Al4CO4 (space group Cmc21, no. 36) by r²SCAN+rVV10 -> cell volume 443.2 Å³, number of formula units Z 4
GeSiC2 (space group P-4m2, no. 115) by PET-OMAD-S (machine-learned potential) -> cell volume 44.36 Å³, number of atoms in the cell 4
VTaN2 (space group P-3m1, no. 164) by GGA-PBE -> cell volume (4 atoms) 39.56 Å³
Bi2AlNaK2 (space group Ibam, no. 72) by r²SCAN+rVV10 -> cell volume 806.9 Å³, number of formula units Z 4
SnGeC2 (space group P63mc, no. 186) by PET-OMat-S (machine-learned potential) -> cell volume 114.7 Å³, number of formula units Z 2
fcc Nb by GGA-PBE -> cell volume 75.08 Å³, number of atoms in the cell 4, volume per atom 18.77 Å³
NbTiSi4 (space group F222, no. 22) by PET-MAD-S 1.6 (machine-learned potential) -> cell volume 341.0 Å³, number of formula units Z 4
Ga2TeSe2 (space group Cc, no. 9) by r²SCAN+rVV10 -> cell volume (Z = 4) 533.4 Å³
Zr2Y2O7 (space group C2/m, no. 12) by HSE -> cell volume (22 atoms) 358.3 Å³
PtFeGd (space group Imma, no. 74) by GGA-PBE -> cell volume 215.0 Å³, number of atoms in the cell 12
Hf2GeO2 (space group P-1, no. 2) by r²SCAN -> cell volume 638.4 Å³, number of atoms in the cell 40
In5MgTe8 (space group C2, no. 5) by r²SCAN+rVV10 -> cell volume (28 atoms) 1008 Å³
CuCa2O3 (space group Immm, no. 71) by DFT-LDA -> cell volume (Z = 2) 142.2 Å³
AlNi3Te4 (space group I-42m, no. 121) by r²SCAN -> cell volume 389.9 Å³, number of atoms in the cell 16
B2S2O9 (space group C2, no. 5) by r²SCAN+D4 -> cell volume 271.9 Å³, number of formula units Z 2, volume per atom 10.46 Å³
C2H4CdCl2N4 (space group P21/c) by r²SCAN+rVV10 -> cell volume 633.9 Å³, number of formula units Z 4
NaMg2GeN2 (space group P21/m) by r²SCAN+rVV10 -> cell volume 182.2 Å³, number of formula units Z 2
Tc3V (space group Fm-3m, no. 225) by r²SCAN -> cell volume (16 atoms) 224.8 Å³, volume per atom 14.05 Å³
YCl3 (space group P63/m, no. 176) by GGA-PBEsol -> cell volume (8 atoms) 184.1 Å³
Au5Co (space group P4/mmm, no. 123) by r²SCAN -> cell volume 99.72 Å³, number of formula units Z 1
RhGe2 (space group Fm-3m, no. 225) by r²SCAN -> cell volume 204.0 Å³, number of formula units Z 4
VFe2Se4 (space group C2/m, no. 12) by rev-vdW-DF2 -> cell volume 259.8 Å³, number of formula units Z 2
Zr4Pd4LiAg3 (space group Imm2) by GGA-PBEsol -> cell volume (24 atoms) 416.1 Å³, volume per atom 17.34 Å³
Ga6Ni6La (space group Immm, no. 71) by r²SCAN -> cell volume 361.4 Å³, number of formula units Z 2, volume per atom 13.90 Å³